DFT results

compound	case	functional	cubic force at classical thermal amplitudes (% of harmonic)	percent 4-phonon contribution to τ⁻¹ of heat-carrying phonons	coherences' conductivity κ_C as a percentage of total lattice thermal conductivity
chalcopyrite CuInS2	at 300 K	DFT-r2SCAN	23	22	1